- MnGaRuO6 (space group P42nm): r²SCAN+U unscreened plasma frequency 0.45 eV, Fermi velocity vF (rms) 1.10 ×10⁵ m/s, product of electrical resistivity ρ and carrier mean free path λ 318 ×10⁻¹⁶ Ω m², lowest Drude plasma frequency 0.29 eV, largest intraband plasma frequency 0.52 eV, product of bulk resistivity and mean free path (ρ0λ) along the optimal axis 240 ×10⁻¹⁶ Ω m²
- Sc4InSiC2 (space group P-6m2): r²SCAN unscreened plasma frequency 4.36 eV, Fermi velocity vF (rms) 6.11 ×10⁵ m/s, product of electrical resistivity ρ and carrier mean free path λ 20.7 ×10⁻¹⁶ Ω m², lowest Drude plasma frequency 0.28 eV, largest intraband plasma frequency 5.33 eV, product of bulk resistivity and mean free path (ρ0λ) along the optimal axis 13.8 ×10⁻¹⁶ Ω m²